First-principles data

When As_Se in tetragonal Hg2SSe (I-42d, tetragonal) (substituted fraction x = 1/10) is calculated with hybrid DFT (HSE06), the ΔE_sub is 1.56 eV.
When orthorhombic LaFe6Ga6 (Immm, orthorhombic) is calculated with DFT (r2SCAN), the computed energy band gap is 0.00 eV.